Simulation summary

monoclinic FeNbS5 (space group P21/m)
functional: r2SCAN+rVV10
remark: without LO-TO splitting
maximum zone-center phonon frequency (no LO-TO splitting): 527 cm⁻¹

Ti6Sn2As (space group P-62m)
functional: GGA-PBEsol
remark: without LO-TO splitting
maximum zone-center phonon frequency (no LO-TO splitting): 331 cm⁻¹

alpha-Pt2Si
functional: LDA
remark: without LO-TO splitting
maximum zone-center phonon frequency (no LO-TO splitting): 323 cm⁻¹

tetragonal BaVNiP2 (space group I-4m2), ε_biax = +1.6% in the (110) plane
functional: GGA-PBEsol
remark: without LO-TO splitting
maximum zone-center phonon frequency (no LO-TO splitting): 413 cm⁻¹

tetragonal HgPbS2 (space group P-4m2), at a pressure of 1.5 GPa
functional: PET-OMAD-S (machine-learned potential)
remark: without LO-TO splitting
maximum zone-center phonon frequency (no LO-TO splitting): 257 cm⁻¹

hexagonal Pd2Ge
functional: r²SCAN
remark: without LO-TO splitting
maximum zone-center phonon frequency (no LO-TO splitting): 237 cm⁻¹

tetragonal CuPd2F6 (space group P42/mnm)
functional: r²SCAN
remark: has imaginary modes; without LO-TO splitting
maximum zone-center phonon frequency (no LO-TO splitting): 468 cm⁻¹

monoclinic LaCuMgTe3 (space group P21/m)
functional: r2SCAN+rVV10
remark: without LO-TO splitting
maximum zone-center phonon frequency (no LO-TO splitting): 227 cm⁻¹